α-hafnium metal
functional: AM05
unit cell volume (2 atoms): 43.12 Å³

Fe3CoMn2 (space group P3m1)
functional: GGA-PBEsol
unit-cell volume: 59.84 Å³
number of formula units Z: 1

BaSrRhSn (space group R3m)
functional: PET-OMat-S (machine-learned potential)
cell volume V (hexagonal axes): 485.8 Å³
number of atoms in the cell: 12

La3Pd4Ge4 (space group Immm)
functional: r²SCAN
unit cell volume: 471.2 Å³
number of atoms in the cell: 22

Tl3Al (space group P-6m2)
functional: GGA-PBE
conventional cell volume: 112.1 Å³
number of atoms in the cell: 4

tetragonal perovskite strontium zirconium trioxide
functional: r²SCAN
volume of the unit cell: 279.2 Å³
number of atoms in the cell: 20

AlBS3 (space group Cc)
functional: r²SCAN
volume of the unit cell (Z = 4): 366.0 Å³

Zn(SCN)2 (space group I-4)
functional: r²SCAN
volume of the unit cell: 579.6 Å³
number of formula units Z: 4

W2Mo2S3Se5 (space group Cm)
functional: PET-OMat-S+D3(BJ) (machine-learned potential)
volume of the conventional unit cell (24 atoms): 454.8 Å³

WB26N27 (space group Cm)
functional: r²SCAN+rVV10
unit cell volume: 967.7 Å³
number of atoms in the cell: 108

La2HfRh4Si3 (space group P-4m2)
functional: GGA-PBEsol
unit cell volume (10 atoms): 180.0 Å³

TiGeO4 (space group P21/c)
functional: r²SCAN
unit cell volume: 118.9 Å³
number of atoms in the cell: 12

ZnSnSe3 (space group R-3)
functional: LDA
unit cell volume (hexagonal axes): 703.2 Å³
number of formula units Z: 6

HfMoVC2 (space group R3m)
functional: r²SCAN
cell volume V (hexagonal axes, Z = 3): 180.6 Å³
volume per atom: 12.04 Å³

Ti6Mn3Al2Tl (space group Cmmm)
functional: PET-OMat-S (machine-learned potential)
unit cell volume (Z = 2): 368.1 Å³

AgSc2SbTe2 (space group P3m1)
functional: GGA-PBE
conventional cell volume (6 atoms): 169.6 Å³
volume per atom: 28.27 Å³

Rb2HfO3 (space group Cmce)
functional: r²SCAN0
cell volume (Z = 8): 1045 Å³

Hf5CuAu4 (space group P4/n)
functional: GGA-PBE
unit-cell volume: 383.8 Å³
number of formula units Z: 2

YRu3B2 (space group P6/mmm)
functional: GGA-PBE
cell volume V: 79.44 Å³
number of formula units Z: 1
volume per atom: 13.24 Å³

ZnCdTe2 (space group P-4m2)
functional: r²SCAN
volume of the conventional unit cell: 126.1 Å³
number of formula units Z: 1

stannic sulfide (SnS2) (space group I4/mmm)
functional: LDA
unit cell volume: 237.2 Å³
number of formula units Z: 4

Lu5Ni19B6 (space group P6/mmm)
functional: GGA-PBE
unit cell volume (Z = 1): 354.6 Å³

C4H9Sb7 (space group P21/m)
functional: r²SCAN+D4
remark: doubtful: the cells may differ in a second way, such as a distortion that only some of them made, so their differences needn't come from the stated change
unit cell volume (40 atoms): 743.9 Å³
volume per atom: 18.60 Å³

TiZnGa2 (space group P4/mmm)
functional: r²SCAN
conventional cell volume (Z = 2): 119.1 Å³